Crystal  Symmetry  Functional  Result
trigonal Zn3STe2  P-3m1  PBE  unit cell volume 128.9 Å³; number of atoms in the cell 6
monoclinic NaVO2F2  P2_1  r2SCAN+rVV10  unit cell volume (12 atoms) 148.8 Å³